Computed values

When V2Au (space group No. 12) (-1.6% uniaxial strain along [001]) is calculated with DFT (r2SCAN), the a is 9.388 Å, the b-axis length is 3.199 Å, the unit-cell parameter c is 6.097 Å, the density is 11.36 g/cm3, the average nearest-neighbor distance is 2.552 Å and the minimum first-shell distance around Au is 2.720 Å.

We ran DFT (r2SCAN) on a Sb atom occupying a Si lattice site in ZnIn6SiN8 (space group No. 111) (1 in 4) and found that its a is 4.870 Å, its unit-cell parameter c is 9.733 Å, its average bond length at the dopant site (4 nearest neighbors) is 2.030 Å and its atomic volume change ΔΩ/Ω0 is 1.954 %.

We ran DFT (PBEsol) on Fe3CoPt2 (space group P2/m) (-3.6% biaxial strain in the (010) plane) and found that its a is 4.236 Å, its b-axis length is 2.820 Å, its unit-cell parameter c is 6.168 Å, its density is 14.00 g/cm3, its average nearest-neighbor distance is 2.428 Å and its minimum first-shell distance around Pt is 2.545 Å.

We ran DFT (r2SCAN) on TaMoRu2Ni2Si6 (space group No. 8) and found that its a is 13.60 Å, its b-axis length is 3.916 Å, its unit-cell parameter c is 6.788 Å, its density is 7.125 g/cm3, its average nearest-neighbor distance is 2.409 Å and its β angle of the conventional unit cell is 99.50 degrees.